1. tetragonal CrPd4Au4 (No. 139), (110) face, 11.9 Å film: BEEF-vdW (remark: not the ground state) magnetization M 0.42 μB per atom
2. trigonal RbLaSi2Te2O12 (No. 147): r2SCAN+rVV10 magnetization M 0.00 μB per atom
3. BaMo6O10 (Pnma): r2SCAN+U magnetization M 0.12 μB per atom
4. monoclinic Sr9Co2Mn5O21 (No. 15): r2SCAN+U magnetization M 0.00 μB per atom
5. triclinic Sc3TiO6 (No. 2): r2SCAN+U magnetization M 0.10 μB per atom
6. Sr2CuCl6 (P21/c): r2SCAN+U+rVV10 magnetization M 0.11 μB per atom
7. tetragonal Ti4TaC4 (No. 87): r²SCAN magnetization M 0.00 μB per atom
8. tetragonal Tl2PbNpF8 (No. 119): r2SCAN+U magnetization M 0.25 μB per atom